DFT results

Calculations on ZrSnGe2O8 (space group P2/m) with DFT-PBEsol yield a unit cell volume of 131.6 Å³, a number of formula units Z of 1 and a volume per atom of 10.96 Å³. With hybrid DFT (HSE06), we obtain for Zr2PdAu3 (space group P4mm) a unit cell volume of 109.3 Å³ and a number of atoms in the cell of 6.